First-principles data

compound & space group & theory & formation enthalpy [eV/atom] \\
\hline
tetragonal Ge1 La4 Se3 & I4/mmm, #139 & r²SCAN & -2.02 \\
SrAuGa & P-6m2 & r²SCAN & -0.71 \\